Computed values

chalcopyrite AgGaS2; r²SCAN; unit cell volume (16 atoms): 344.3 Å³
Y3PdIn2 (P-3m1); r²SCAN; unit cell volume (6 atoms): 149.9 Å³
Cs4CaNi3F12 (R-3m); PBE+U; unit cell volume (hexagonal axes): 1048 Å³; number of formula units Z: 3
TiGe3 (I4/mmm); LDA; unit cell volume (8 atoms): 128.4 Å³
Bi2Se3 (Cm); optB86b-vdW; unit cell volume (Z = 2): 292.4 Å³; volume per atom: 29.24 Å³
BiMoO3 (P-1); r2SCAN+rVV10; unit cell volume (Z = 16): 1227 Å³
Si2CGe (P3m1); PET-OMat-S (machine-learned potential); unit cell volume (Z = 1): 64.21 Å³
M-YTaO4 (C2/c); MACE-MPA-0 (machine-learned potential); unit cell volume: 303.9 Å³; number of atoms in the cell: 24
GeSe2 (I-42d); PET-MAD-S 1.6 (machine-learned potential); unit cell volume (Z = 4): 336.6 Å³
WPI (P-6m2); PBE+D3(BJ); unit cell volume (6 atoms): 117.2 Å³
Li11Rh7Pt4Ga22 (C2/m); r²SCAN; unit cell volume: 1214 Å³; number of atoms in the cell: 88
HgHF (P4/nmm); SevenNet-l3i5 (machine-learned potential); unit cell volume (Z = 2): 73.73 Å³